dielectric-dependent PBE0 predicts that amorphous P$_{0.6}$Ti$_{0.4}$O$_{2.3}$ on top of 4H-SiC (remark: a learned potential made the glass) has a computed insulator gap of 6.308 eV.

dielectric-dependent PBE0 predicts that amorphous Tb0.7P0.3O1.1N0.47 on GaN (remark: a learned potential made the glass; 4f levels left out) has a computed insulator gap of 4.780 eV.

dielectric-dependent PBE0 gives amorphous Si$_{0.6}$Ca$_{0.4}$O$_{1.6}$ on top of gallium nitride (remark: a learned potential made the glass) a computed insulator gap of 7.885 eV.

dielectric-dependent PBE0 gives amorphous Hf0.5Mg0.5O1.29N0.14 on 3C-SiC (remark: a learned potential made the glass; this method failed its lab check) a computed insulator gap of 5.290 eV.

dielectric-dependent PBE0 gives amorphous Be1O0.61N0.26 on InSb (remark: a learned potential made the glass; this method failed its lab check) a computed insulator gap of 6.585 eV.

dielectric-dependent PBE0 predicts that amorphous TiO2 on GaSb (remark: a learned potential made the glass; this method failed its lab check) has a computed insulator gap of 4.660 eV.

dielectric-dependent PBE0 predicts that amorphous Ta$_{0.6}$Hf$_{0.4}$O$_{2.3}$ on top of 1L-WS$_2$ (remark: a learned potential made the glass; this method failed its lab check) has a computed insulator gap of 5.632 eV.